compound; space group; method; total magnetic moment [μB/formula unit]
Rb7RhO6; Ibam; DFT (r2SCAN); 0.00
triclinic LaI4; P-1; rev-vdW-DF2; 0.00
Na2CrF4; P21/c; DFT (PBE); 0.00
kagome-staircase nickel orthovanadate; -; DFT (r2SCAN); 2.00